Within MACE-MPA-0 (machine-learned potential), CuFe3PtNi (Pm) is found to have a unit cell volume of 75.86 Å³ and a number of formula units Z of 1.

Au2CuSn (Fm-3m) was studied in rev-vdW-DF2, where its unit cell volume (Z = 4) equals 295.2 Å³.

Within SevenNet-l3i5 (machine-learned potential), SnGa$_{2}$O$_{4}$ (Ama2) is found to have a unit cell volume (Z = 4) of 438.3 Å³.

Within r²SCAN+U, Ba$_{2}$MnO$_{4}$ (Pnma) is found to have a unit cell volume of 465.9 Å³ and a number of formula units Z of 4.

Within rSCAN, antifluorite Na2Se (Fm-3m) is found to have a unit cell volume of 312.1 Å³ and a number of formula units Z of 4.

Within PBEsol, vacancy-ordered double perovskite cesium hexachlorostannate is found to have a unit cell volume (Z = 4) of 1107 Å³.

Ta$_{4}$VMn$_{5}$ (P4/mmm) was studied in PBEsol, where its unit cell volume equals 133.9 Å³, its number of atoms in the cell equals 10 and its volume per atom equals 13.39 Å³.

PdAg (P-6m2) was studied in SevenNet-0 (machine-learned potential), where its unit cell volume (Z = 1) equals 33.24 Å³.